r2SCAN meta-GGA predicts that Gd₆O₁₂Te (R3̄) has a me* in the ab plane of 0.81 m_e and an electron effective mass along c of 1.2 m_e. r2SCAN meta-GGA gives BeF₆HoK (P2₁/m) a b-axis electron effective mass of 0.63 m_e, an effective electron mass at 30° to the ab-plane normal of 0.63 m_e and an electron effective mass me* at 30° from a of 0.72 m_e. r2SCAN meta-GGA gives Ca₂O₆RuSc (P2₁/c) a b-axis electron effective mass of 0.59 m_e and an effective electron mass in the a direction of 0.83 m_e. r2SCAN meta-GGA predicts that Ba2PoF8 (Imm2) has an effective electron mass in the a direction of 1.8 m_e, an electron effective mass along c of 2.3 m_e and a b-axis electron effective mass of 19 m_e. r2SCAN meta-GGA predicts that CsO₃SeTl (P3̄m1) has a me* in the ab plane of 0.59 m_e and an electron effective mass along c of 0.49 m_e. r2SCAN meta-GGA gives BiO₇Sr₄ (P2₁) an electron effective mass at 5° from the c axis of 5.5 m_e, a b-axis electron effective mass of 9.4 m_e and an effective mass of conduction electrons along a direction inclined 5° to the reciprocal lattice vector a* of 29 m_e. r2SCAN meta-GGA predicts that K₂O₅PuRb (Immm) has an effective electron mass in the a direction of 2.1 m_e and a b-axis electron effective mass of 20 m_e. r2SCAN meta-GGA gives AcBiO₈Pa₂ (Pmmm) a b-axis electron effective mass of 1.3 m_e, an effective electron mass in the a direction of 1.5 m_e and an electron effective mass along c of 1.5 m_e. r2SCAN meta-GGA predicts that H₄K₂O₆Os (I4/mmm) has a me* in the ab plane of 2.5 m_e and an electron effective mass along c of 4.5 m_e. r2SCAN+U gives C₄Fe₃O₁₂Sr (R3) a me* in the ab plane of 7.9 m_e and an electron effective mass along c of 12 m_e. r2SCAN meta-GGA predicts that GaO₆PtTa (P4₂nm) has a me* in the ab plane of 0.52 m_e and an electron effective mass along c of 1.1 m_e. r2SCAN meta-GGA gives potassium hexafluoroniobate(V) (P4₂/mcm) a me* in the ab plane of 31 m_e.